| crystal | space group | method | result |
|---|---|---|---|
| Be1 Cu2 Sn1 Te4 | I$\bar{4}$ | r²SCAN+rVV10 | vibrational free energy (50 K) 28 meV/atom; vibrational free energy (100 K) 23 meV/atom; vibrational free energy (200 K) -1 meV/atom; vibrational free energy (298 K) -35 meV/atom; vibrational free energy (600 K) -184 meV/atom; vibrational free energy (1000 K) -440 meV/atom |
| Rh2O3(II)-type ferric oxide | - | r²SCAN+U | vibrational free energy (50 K) 67 meV/atom; vibrational free energy (100 K) 66 meV/atom; vibrational free energy (200 K) 59 meV/atom; vibrational free energy (298 K) 45 meV/atom; vibrational free energy (600 K) -35 meV/atom; vibrational free energy (1000 K) -196 meV/atom |
| MgO (magnesium oxide) | R$\bar{3}$m | r2SCAN | vibrational free energy (50 K) 74 meV/atom; vibrational free energy (100 K) 73 meV/atom; vibrational free energy (200 K) 69 meV/atom; vibrational free energy (298 K) 58 meV/atom; vibrational free energy (600 K) -10 meV/atom; vibrational free energy (1000 K) -156 meV/atom |
| Mg1 Ni1 O7 P2 | C2 | r²SCAN+U | vibrational free energy (50 K) 93 meV/atom; vibrational free energy (100 K) 92 meV/atom; vibrational free energy (200 K) 85 meV/atom; vibrational free energy (298 K) 72 meV/atom; vibrational free energy (600 K) 1 meV/atom; vibrational free energy (1000 K) -144 meV/atom |
| Sc3AsTe3 | P63/m | r²SCAN+rVV10 | vibrational free energy (50 K) 27 meV/atom; vibrational free energy (100 K) 22 meV/atom; vibrational free energy (200 K) 0.0 meV/atom; vibrational free energy (298 K) -33 meV/atom; vibrational free energy (600 K) -177 meV/atom; vibrational free energy (1000 K) -428 meV/atom |
| Ag$_2$SiO$_3$ (silver metasilicate) | P2$_1$2$_1$2$_1$ | r2SCAN | vibrational free energy (50 K) 67 meV/atom; vibrational free energy (100 K) 64 meV/atom; vibrational free energy (200 K) 49 meV/atom; vibrational free energy (298 K) 27 meV/atom; vibrational free energy (600 K) -78 meV/atom; vibrational free energy (1000 K) -271 meV/atom |
| WMo3Se4S4 | P3m1 | r²SCAN+rVV10 | vibrational free energy (50 K) 45 meV/atom; vibrational free energy (100 K) 43 meV/atom; vibrational free energy (200 K) 31 meV/atom; vibrational free energy (298 K) 9 meV/atom; vibrational free energy (600 K) -97 meV/atom; vibrational free energy (1000 K) -297 meV/atom |
| Ag1 Au1 In2 O4 | P$\bar{6}$m2 | r2SCAN | vibrational free energy (50 K) 53 meV/atom; vibrational free energy (100 K) 49 meV/atom; vibrational free energy (200 K) 34 meV/atom; vibrational free energy (298 K) 11 meV/atom; vibrational free energy (600 K) -99 meV/atom; vibrational free energy (1000 K) -301 meV/atom |
| P2 Se6 Te1 | R3 | r²SCAN+rVV10 | vibrational free energy (50 K) 31 meV/atom; vibrational free energy (100 K) 25 meV/atom; vibrational free energy (200 K) 1 meV/atom; vibrational free energy (298 K) -33 meV/atom; vibrational free energy (600 K) -180 meV/atom; vibrational free energy (1000 K) -435 meV/atom |
| Ca2MoN3 | P-1 | r2SCAN | vibrational free energy (50 K) 63 meV/atom; vibrational free energy (100 K) 61 meV/atom; vibrational free energy (200 K) 51 meV/atom; vibrational free energy (298 K) 33 meV/atom; vibrational free energy (600 K) -60 meV/atom; vibrational free energy (1000 K) -238 meV/atom |
| Ag1 In2 Sb1 Te2 | Cmc2$_1$ | r²SCAN+rVV10 | vibrational free energy (50 K) 17 meV/atom; vibrational free energy (100 K) 8 meV/atom; vibrational free energy (200 K) -24 meV/atom; vibrational free energy (298 K) -68 meV/atom; vibrational free energy (600 K) -247 meV/atom; vibrational free energy (1000 K) -544 meV/atom |
| ordered CdTe$_{0.2}$S$_{0.8}$ | R3m | r²SCAN+rVV10 | vibrational free energy (50 K) 28 meV/atom; vibrational free energy (100 K) 21 meV/atom; vibrational free energy (298 K) -39 meV/atom; vibrational free energy (600 K) -191 meV/atom; vibrational free energy (1000 K) -452 meV/atom |
| Cu1 Ge1 S3 | P2$_1$/m | r²SCAN+rVV10 | vibrational free energy (50 K) 40 meV/atom; vibrational free energy (100 K) 37 meV/atom; vibrational free energy (200 K) 20 meV/atom; vibrational free energy (298 K) -6 meV/atom; vibrational free energy (600 K) -128 meV/atom; vibrational free energy (1000 K) -348 meV/atom |